* Ba11.2O61.4Bi9.1Si18.3 glass: r2SCAN+rVV10 (remark: a learned potential made the glass) vibrational entropy S_vib at 300 K 2.67 k_B per atom, zero point energy E_ZP 76.2 meV/atom
* NiAs-type vanadium phosphide (VP): r2SCAN meta-GGA convex hull distance ΔE_hull 0.0 meV/atom, crystal binding energy relative to isolated atoms 4.95 eV atom⁻¹, total DOS at the Fermi energy 0.38 per eV per atom, γ_band 1.80 mJ/(mol K²), theoretical density 4.86 g cm⁻³ [experimental value: density 4.7 g/cm³ (hexagonal)]
* AgLa2Ni4Sb3 (P-4m2): PBEsol+DMFT coefficient of the T-linear term in the electronic heat capacity 11.99 mJ/(mol K²)
* YPdIn2 (I4mm): r2SCAN meta-GGA convex hull distance ΔE_hull 0.0 meV/atom, crystal binding energy relative to isolated atoms 4.03 eV atom⁻¹, total DOS at the Fermi energy 0.36 per eV per atom, γ_band 3.36 mJ/(mol K²), theoretical density 8.11 g cm⁻³